rev-vdW-DF2 gives the Sr-Li-Au-Al compound SrLi₂Au₂Al₂ (space group R3̄m) a unit cell volume (hexagonal axes) of 439.8 Å³ and a number of formula units Z of 3.
HSE06 predicts that the Ir-Cu compound IrCu (space group I4₁/amd) has a unit cell volume of 104.0 Å³ and a number of atoms in the cell of 8.